- PtSnSe(010) surface (Pca2_1, orthorhombic), outermost layer Se, subsurface Pt: r2SCAN calculated surface band gap 0.44 eV
- CdIn2SnAs4 (I-42m, tetragonal): r²SCAN+rVV10 volumetric mass density 5.63 g/cm^3, decomposition energy ΔE_d (compound minus competing phases) 1 meV/atom, E_coh 3.06 eV atom⁻¹, density of states at the Fermi level 0.00 per eV per atom
- DyAu2Si2 (I4/mmm, tetragonal): r2SCAN volume-normalized absorption cross section of a small nanosphere in water (400–700 nm) 13 μm²/μm³, volume-normalized absorption cross section of a small nanosphere in water (700–1350 nm) 6.1 μm²/μm³
- Li2NpZr2S6 (C2/m): r2SCAN Np 6d PDOS at E_F (states/eV/Np atom) 0.53, Np 5f PDOS at E_F (states/eV/Np atom) 0.15, Zr 4d PDOS at E_F (states/eV/Zr atom) 1.09, S 3p PDOS at E_F (states/eV/S atom) 0.095
- Sr2RuO5 (C2/m, monoclinic): r2SCAN largest local moment 0.95 Bohr magnetons, μ_0M_s 0.00 T, absolute spin polarisation at the Fermi level 0.00 %, energy of the lowest non-ferromagnetic order relative to the ferromagnetic state -27 meV per magnetic atom
- La3MnAlSe7 (P6_3, hexagonal): r²SCAN+rVV10 average net Bader charge per La atom 1.87 e, average net Bader charge per Mn atom 1.11 e, average net Bader charge per Al atom 2.24 e, average net Bader charge per Se atom -1.28 e
- Y2Ir4GeSi3 (P-4m2, tetragonal): r2SCAN CIELAB lightness L* 76, CIELAB red-green coordinate a* 1, colour coordinate b* 6, CIELAB chroma 6
- IrAsP (P21/c): r2SCAN (remark: without LO-TO splitting) top zone-centre optical mode 496 1/cm
- cavoite (CaV3O7), (100) slab, outermost layer Ca, subsurface 2 O, O and 2 V, from the bulk band edges: r²SCAN+U VBM depth below vacuum 3.28 eV
- Ir3Al4 (R-3m, rhombohedral): r2SCAN stiffness coefficient c11 345 GPa, stiffness coefficient c12 137 GPa, stiffness coefficient c13 132 GPa, stiffness coefficient c33 317 GPa, stiffness coefficient c44 70.7 GPa, stiffness coefficient c14 0.4 GPa
- Co2Fe (C2/c, monoclinic), -1.2% [010] uniaxial strain: r2SCAN density of states N(E) averaged over approximately E_F ± 0.2 eV 0.871 states/eV per atom, spin polarisation of the electronic states near the Fermi level -72.45 %, highest spin magnetic moment among all atomic sites 2.792 Bohr magnetons
- La4NiAu (P2_1/m, monoclinic): r2SCAN main component V_zz of the EFG tensor at Ni 6.43 ×10²¹ V/m², Ni quadrupolar coupling constant C_Q (absolute value) 25.2 MHz, position of the highest-frequency peak in the nickel NQR spectrum 13.1 MHz
- WAl6 (Cmcm, orthorhombic): r2SCAN density of states at the Fermi level with spin-orbit coupling 0.37 per eV per atom, cohesive energy E_c including the spin-orbit interaction 4.19 eV atom⁻¹
- chlorogermane (Cmc2_1, orthorhombic), (001) biaxial strain, ε = -2%: r²SCAN+D3(BJ) CBM effective mass 0.55 m₀
- Au3IrOF4 (P-1, triclinic): r2SCAN volume per atom 15.3 Å³ per atom
- Ba2Ge5N8 (Pmn2_1, orthorhombic), n-type carriers: r²SCAN + spin-orbit coupling S at carrier concentration 1e+18 cm⁻³ and T = 600 K -426 uV/K, S at carrier concentration 1e+19 cm⁻³ and T = 600 K -234 uV/K, S at carrier concentration 1e+20 cm⁻³ and T = 600 K -83 uV/K